DFT results

[r2SCAN+rVV10] C8H16I4O4U (space group P21/c): electrons per atom (filled shells, C 2p) = 2.7, band centre from the valence band top (filled shells, C 2p) = -6.08 eV, electrons per atom (filled shells, O 2p) = 4.1, band centre from the valence band top (filled shells, O 2p) = -4.77 eV, electrons per atom (filled shells, I 5p) = 5.3, band centre from the valence band top (filled shells, I 5p) = -1.60 eV
[Meep, on r2SCAN+U with the gap of HSE06] monoclinic Ni2 O8 Te3 (space group C2/c): wire-grid extinction ratio at 248 nm = 10.8 dB, wire-grid transmittance at 248 nm = 68 %
[HSE06 + SOC] In₀.₅Ga₀.₅As₀.₅P₀.₅/In₀.₅Al₀.₅As interface, (001) orientation, at the in-plane lattice constant of InP: electron barrier from the first layer into the second = 0.259 eV, hole barrier from the first layer into the second = 0.158 eV, theoretical first layer's gap = 1.01 eV, theoretical second layer's gap = 1.43 eV
[r2SCAN+rVV10 with HSE06 band edges] rhombohedral MgPSe₃(0001)/rhombohedral Sb₂Te₃(0001): valence offset (film less substrate) = -1.87 eV, conduction offset (film less substrate) = 0.921 eV
[DFT-r2SCAN] cubic Si1 Ta1 (space group P2₁3): formation energy = -0.46 eV/atom
[r2SCAN+rVV10] monoclinic Ag1 Cu1 Li4 Sb2 (space group P2/m): volume = 18.7 Å³/atom
[r2SCAN+rVV10 with HSE06 band edges] Fm-3m Ag(111) on P63mc CdSe(11-20), fit 3 (remark: this method failed a lab check: a barrier's change between two metals on one substrate): electron barrier = 0.180 eV, hole barrier = 1.28 eV [experimental value: Ag on CdSe: Schottky barrier for electrons = 0.43 eV (300 K, vacuum cleaved, photoresponse)]
[DFT-PBEsol] rhombohedral Au1 Rh1 Te2 (space group R3̄m): lowest optical phonon at the zone centre (negative if imaginary) = 52.93 cm⁻¹
[DFT-HSE06] O₆₂.₅Al₂₅Si₁₂.₅ glass, C at the O position, mean value for the sites sampled (remark: this method failed its lab check; a learned potential made the glass; HSE06 spreads holes too much in silica): effective correlation energy U (charge +1) = 0.08 eV, effective correlation energy U (charge 0) = 0.39 eV, effective correlation energy U (charge -1) = 0.86 eV
[DFT-r2SCAN] Fe₈₇Zr₁₃ glass (at.%) (remark: a learned potential made the glass): harmonic heat capacity (100 K) = 0.237 J/(g K), harmonic heat capacity (150 K) = 0.314 J/(g K), harmonic heat capacity (200 K) = 0.351 J/(g K), harmonic heat capacity (250 K) = 0.371 J/(g K), harmonic heat capacity (300 K) = 0.383 J/(g K), harmonic heat capacity (400 K) = 0.396 J/(g K)
[r2SCAN+rVV10] P4/nmm ZrS(001) on P-3m1 La2O2S(01-11) (remark: this method failed a lab check: work of separation): work of separation = 0.54 J/m²
[DFT-r2SCAN] tetragonal Fe3 Pt2 (space group P4/mmm): states at the Fermi level = 0.63 per eV per atom